DFT results

SnCuCaS2 (Pm, monoclinic), no spin / r2SCAN / cell volume per atom: 21.6 Å³ per atom
ZnEu2Si2O7 (P-421m, tetragonal) / r2SCAN / average net Bader charge per Eu atom: 1.64 e / average net Bader charge per Zn atom: 1.35 e / average net Bader charge per Si atom: 3.30 e / average net Bader charge per O atom: -1.61 e
Ti4Mn3Co (P4/mmm) / r2SCAN / volume-normalised absorption cross-section of a small spherical particle in water over 400–700 nm: 9.2 μm²/μm³ / volume-normalised absorption cross-section of a small spherical particle in water over 700–1350 nm: 4.4 μm²/μm³
MgSrBaAs2 (Cmc21, orthorhombic) / vdW-DF-cx / computed lowest direct bandgap: 1.194 eV